Q: What does r²SCAN give for the (110) surface of Sr₂Ta₂O₇ (strontium pyrotantalate) [Cmcm, #63] (SrO termination above O)?
A: The occupied surface-state energy relative to the VBM is 0.53 eV and the direction-averaged surface stress (tensile positive) is 1.5 N/m.

Task: estimate the r²SCAN result for HfO₄Zn₂ (201) [C2/m, #12] (O termination above Zn).
Answer: occupied surface-state energy relative to the VBM 0.68 eV and direction-averaged surface stress (tensile positive) 1.3 N/m

Task: estimate the r²SCAN result for ErO₈P₂Rb₃ (011̄1) [P3̄m1, #164] (a half-occupied layer of Rb termination above O).
Answer: occupied surface-state energy relative to the VBM 0.47 eV and direction-averaged surface stress (tensile positive) 0.8 N/m

Q: What does r²SCAN give for the (310) surface of Bi₂SiO₅ (bismuth metasilicate) [Cmc2₁, #36] (O termination above O)?
A: The occupied surface-state energy relative to the VBM is 0.48 eV and the direction-averaged surface stress (tensile positive) is 0.1 N/m.

Task: estimate the r²SCAN result for the (100) surface of Zn(N₃)₂ (zinc azide) [C2, #5] (N termination above N, N and Zn).
Answer: occupied surface-state energy relative to the VBM 1.33 eV and direction-averaged surface stress (tensile positive) 0.2 N/m

Q: What does r2SCAN+U give for F₂FeO₄PSr (001) [P2₁/c, #14] (O termination above O (out of SrPO), F, SrP (out of SrPO) and O₂F)?
A: The occupied surface-state energy relative to the VBM is 0.37 eV, the unoccupied surface-state position below the conduction band edge is 0.15 eV and the direction-averaged surface stress (tensile positive) is 1.7 N/m.

Task: estimate the r²SCAN result for Bi₂O₉Si₃ (101̄0) [P6₃/m, #176] (2 O termination above Bi₂O₂, Si, O, Si, O and 2 O).
Answer: occupied surface-state energy relative to the VBM 1.08 eV, unoccupied surface-state position below the conduction band edge 0.44 eV and direction-averaged surface stress (tensile positive) 1.4 N/m

Task: estimate the r2SCAN+rVV10 result for Br₁₂NiSc₇ (314̄2) [R3̄, #148] (Sc termination above NiSc₅Br₁₂).
Answer: occupied surface-state energy relative to the VBM 0.14 eV and direction-averaged surface stress (tensile positive) 0.5 N/m

Q: What does r²SCAN give for the (010) surface of SrCaLaBiO6 [Pc] (ending in O over O and SrO)?
A: The occupied surface-state energy relative to the VBM is 0.49 eV, the unoccupied surface-state position below the conduction band edge is 0.70 eV and the direction-averaged surface stress (tensile positive) is 0.4 N/m.

Task: estimate the r²SCAN result for PtSSn (100) [Pca2₁, #29] (SnS termination above Pt).
Answer: occupied surface-state energy relative to the VBM 0.47 eV, unoccupied surface-state position below the conduction band edge 0.17 eV and direction-averaged surface stress (tensile positive) -0.6 N/m

Task: estimate the r2SCAN+U result for the (001) surface of BaCoP2O7 [P-1] (ending in BaO over PO2).
Answer: occupied surface-state energy relative to the VBM 0.55 eV and direction-averaged surface stress (tensile positive) -0.3 N/m